[DFT (r2SCAN)] BaSrAu4 intermetallic in No. 191: volume of the conventional unit cell = 160.8 Å³, number of atoms in the cell = 6
[DFT-PBEsol] Al7As3Bi2P2 in No. 160: volume of the conventional unit cell (hexagonal axes) = 1025 Å³, number of formula units Z = 3, volume per atom = 24.41 Å³
[DFT-PBEsol] ScCuGa in Pnma: volume of the conventional unit cell = 191.4 Å³, number of formula units Z = 4, volume per atom = 15.95 Å³
[PET-OMat-S (machine-learned potential)] Al3As4Ga2P in No. 160: volume of the conventional unit cell (hexagonal axes) = 691.9 Å³, number of formula units Z = 3, volume per atom = 23.06 Å³
[DFT-PBEsol] SmO in Fm-3m: volume of the conventional unit cell (8 atoms) = 120.8 Å³
[DFT-PBEsol] CCl2N2Sr2 in No. 12: volume of the conventional unit cell = 289.2 Å³, number of atoms in the cell = 14
[PET-OMat-S (machine-learned potential)] NaAgZnSnS4 in I-4: volume of the conventional unit cell (16 atoms) = 390.7 Å³, volume per atom = 24.42 Å³
[DFT-PBE] Mg2Zn2Sn3GeO12 in R3: volume of the conventional unit cell (hexagonal axes, 60 atoms) = 684.0 Å³
[hybrid DFT (HSE06)] magnesium gold thorium sulfide (MgAu2ThS4) in No. 15: volume of the conventional unit cell = 832.3 Å³, number of formula units Z = 4
[GAM] ZnCrO3 in R-3: volume of the conventional unit cell (hexagonal axes, Z = 6) = 316.4 Å³
[rev-vdW-DF2] t-BaF4Sn: volume of the conventional unit cell (Z = 2) = 208.9 Å³
[MACE-MPA-0 (machine-learned potential)] barium bismuth oxide (Ba3Bi2O7) in No. 139: volume of the conventional unit cell = 441.6 Å³, number of formula units Z = 2
[DFT-PBEsol] manganese germanide (Mn3Ge) in No. 194: volume of the conventional unit cell (8 atoms) = 91.93 Å³, volume per atom = 11.49 Å³
[SevenNet-l3i5 (machine-learned potential)] cadmium platinum hydride (CdPtH6) in No. 148: volume of the conventional unit cell (hexagonal axes) = 249.3 Å³, number of formula units Z = 3
[DFT-PBE] MoRe intermetallic in No. 221: volume of the conventional unit cell = 30.74 Å³, number of atoms in the cell = 2
[DFT-PBE] Ni3GaC in Pm-3m: volume of the conventional unit cell = 54.20 Å³, number of formula units Z = 1
[DFT (r2SCAN)] lithium rhodium oxide (Li2RhO3) in No. 70: volume of the conventional unit cell (96 atoms) = 848.6 Å³
[DFT-PBE] cesium molybdenum hydride (CsMoH3) in No. 221 (remark: doubtful): volume of the conventional unit cell = 77.34 Å³, number of formula units Z = 1, volume per atom = 15.47 Å³
[HSE06+D3] zirconium chloride (ZrCl3) in No. 12: volume of the conventional unit cell (Z = 4) = 396.0 Å³
[DFT-PBEsol] wurtzite CdSe in P63mc: volume of the conventional unit cell (4 atoms) = 113.0 Å³
[PET-OMat-S+D3(BJ) (machine-learned potential)] calcium platinum selenide (Ca2PtSe) in No. 166: volume of the conventional unit cell (hexagonal axes) = 295.8 Å³, number of formula units Z = 3
[DFT (r2SCAN)] strontium nickel phosphide (SrNi4P2) in No. 65: volume of the conventional unit cell = 209.0 Å³, number of formula units Z = 2
[PET-MAD-S 1.6 (machine-learned potential)] As3Bi3GaIn5 in No. 156: volume of the conventional unit cell = 386.3 Å³, number of atoms in the cell = 12, volume per atom = 32.19 Å³
[DFT (LDA)] CoNiBe2 intermetallic in No. 225: volume of the conventional unit cell (Z = 4) = 131.2 Å³
[DFT (r2SCAN)] MgYInCu intermetallic in No. 216: volume of the conventional unit cell (16 atoms) = 337.0 Å³
[DFT (r2SCAN)] strontium iridium germanide (SrIrGe3) in No. 107: volume of the conventional unit cell = 202.5 Å³, number of atoms in the cell = 10, volume per atom = 20.25 Å³
[DFT (r2SCAN)] sodium lithium gold bromide (NaLi3Au4Br8) in No. 166: volume of the conventional unit cell (hexagonal axes) = 1329 Å³, number of formula units Z = 3, volume per atom = 27.68 Å³
[r2SCAN+U] barium manganese niobium oxide (Ba3MnNbO7) in No. 107: volume of the conventional unit cell (24 atoms) = 358.8 Å³
[DFT-PBE] paradamite (AsHO5Zn2): volume of the conventional unit cell (18 atoms) = 212.9 Å³
[DFT (r2SCAN)] titanium vanadium oxide (TiV4O5) in No. 2: volume of the conventional unit cell (10 atoms) = 98.10 Å³
[DFT (r2SCAN)] indium nitride (InN) in No. 136: volume of the conventional unit cell = 130.4 Å³, number of formula units Z = 4
[MS-PBEl] Cs2N2Te in No. 166: volume of the conventional unit cell (hexagonal axes) = 597.2 Å³, number of atoms in the cell = 15